{"formula": "Fr₃OI", "sg": "P6₃/mmc", "xc": "r2SCAN+rVV10", "unit cell volume (10 atoms) [Å³]": 412.9}
{"formula": "Al₄PAs₃", "sg": "Pmm2", "xc": "PBE", "unit cell volume [Å³]": 183.1, "number of formula units Z": 1, "volume per atom [Å³]": 22.88}
{"formula": "MgCd2S3", "sg": "P-3m1", "xc": "PBEsol+D3", "unit cell volume [Å³]": 112.7, "number of atoms in the cell": 6, "volume per atom [Å³]": 18.79}
{"formula": "V₂O₅", "sg": "Pmm2", "xc": "PBEsol", "unit cell volume (Z = 2) [Å³]": 146.1, "volume per atom [Å³]": 10.44}
{"formula": "TaV₂N₃", "sg": "R32", "xc": "r²SCAN", "unit cell volume (hexagonal axes) [Å³]": 168.0, "number of atoms in the cell": 18, "volume per atom [Å³]": 9.333}
{"formula": "Hf₃C₂F", "sg": "P3̄m1", "xc": "SevenNet-0 (machine-learned potential)", "unit cell volume [Å³]": 74.08, "number of formula units Z": 1, "volume per atom [Å³]": 12.35}
{"formula": "Y4Al5Zn", "sg": "Amm2", "xc": "PBEsol", "unit cell volume [Å³]": 431.3, "number of formula units Z": 2}
{"formula": "MgAu₂Al", "sg": "P4/mmm", "xc": "r²SCAN", "unit cell volume (Z = 1) [Å³]": 66.56, "volume per atom [Å³]": 16.64}
{"formula": "K₃Ag₂Cl₇", "sg": "I4/mmm", "xc": "r2SCAN+rVV10", "unit cell volume (Z = 2) [Å³]": 637.0, "volume per atom [Å³]": 26.54}
{"formula": "ordered Cs₀.₅K₂.₅P", "sg": "P3m1", "xc": "r²SCAN", "unit cell volume [Å³]": 295.4, "number of atoms in the cell": 8, "volume per atom [Å³]": 36.92}
{"formula": "Li4Ge", "sg": "P213", "xc": "r²SCAN", "unit cell volume (20 atoms) [Å³]": 323.8, "volume per atom [Å³]": 16.19}
{"formula": "Hf₂SiAs₃", "sg": "P4̄m2", "xc": "r²SCAN", "unit cell volume (6 atoms) [Å³]": 108.5}
{"formula": "KCu₄Se₃", "sg": "P4/mmm", "xc": "r²SCAN", "unit cell volume [Å³]": 155.4, "number of formula units Z": 1}
{"formula": "Ba₂SrAg₂", "sg": "P4/mbm", "xc": "r²SCAN", "unit cell volume [Å³]": 385.3, "number of formula units Z": 2}
{"formula": "rhombohedral BaTiO₃", "xc": "TPSS", "unit cell volume (hexagonal axes, 15 atoms) [Å³]": 193.1, "volume per atom [Å³]": 12.87}
{"formula": "Zr2Ga", "sg": "I4/mcm", "xc": "r²SCAN", "unit cell volume (Z = 4) [Å³]": 244.2}